Q: What does r²SCAN with HSE06 band edges give for a Ba vacancy defect in benitoite-type BaSi₄O₉ (at the chemical potential limit most favorable to the defect) (remark: further charges may be stable)?
A: The formation energy with Fermi level at valence band top (charge +2) is 6.22 eV, the formation energy with Fermi level at valence band top (charge -1) is 5.67 eV and the formation energy with Fermi level at valence band top (charge -2) is 7.59 eV.

Q: What does G0W0@r²SCAN (with r²SCAN's spin-orbit coupling added) give for MoTeF12 (space group P21/m)?
A: The calculated least direct gap by G0W0 with spin-orbit coupling is 8.13 eV and the calculated excess of the least direct gap over the band gap by G0W0 with spin-orbit coupling is 0.00 eV.

Q: What does HSE06+SOC give for mobile holes (h⁺) in Sb₂SeS₂ (space group R-3m)?
A: The highest power factor over relaxation time (300 K) is 29 ×10¹⁰ W/(m K² s), the highest power factor over relaxation time (600 K) is 71 ×10¹⁰ W/(m K² s) and the highest power factor over relaxation time (900 K) is 100 ×10¹⁰ W/(m K² s).

Task: estimate the HSE06+SOC result for electrons in MgSeO4 (space group Pnma).
Answer: Seebeck coefficient at 300 K (doping 1e+18 per cm³) -411 μV/K, Seebeck coefficient at 300 K (doping 1e+19 per cm³) -220 μV/K and Seebeck coefficient at 300 K (doping 1e+20 per cm³) -71 μV/K

Q: What does r²SCAN give for Ba₂Sr₆Au (space group Fm-3m)?
A: The net spin moment (with spin-orbit coupling) is 0.36 μB per formula unit.

Task: estimate the r²SCAN result for CdAsP (space group C2).
Answer: density 5.062 g/cm³, mean distance to the nearest neighbour 2.384 Å, lattice constant a 4.595 Å, lattice constant b 11.17 Å, lattice constant c 6.010 Å and β of the conventional cell 111.8 °

Task: estimate the r²SCAN+SOC result for mobile holes (h⁺) in MgS₂O₆F₂ (space group P-3) (remark: The holes are so heavy that they may hop rather than move in bands, which the calculation assumes).
Answer: Seebeck coefficient at 300 K (doping 1e+18 per cm³) 890 μV/K, Seebeck coefficient at 300 K (doping 1e+19 per cm³) 692 μV/K, Seebeck coefficient at 300 K (doping 1e+20 per cm³) 493 μV/K and Seebeck coefficient at 300 K (doping 1e+21 per cm³) 294 μV/K

Task: estimate the r²SCANh result for AgMg₂GaTe₄ (space group I-42m).
Answer: volume 32.1 Å³ per atom

Task: estimate the r²SCAN+rVV10 result for MoPt3S8 (space group C2/m) (remark: not the ground state).
Answer: volume 19.0 Å³ per atom

Q: What does r²SCAN give for TiGeO4 (space group Cmmm) (-1.5% uniaxial strain along [001]) (remark: without LO-TO splitting)?
A: The highest zone-center phonon is 829 cm⁻¹.

Task: estimate the r²SCAN result for CaMg2N2 (space group P-3m1).
Answer: formation energy -0.98 eV per atom

Task: estimate the r²SCAN+rVV10 result for Cs₃AuIBr (space group P2₁/m).
Answer: energy above hull 96 meV/atom, cohesive energy 2.81 eV/atom, density 4.38 g/cm³ and formation energy with spin-orbit coupling -1.282 eV/atom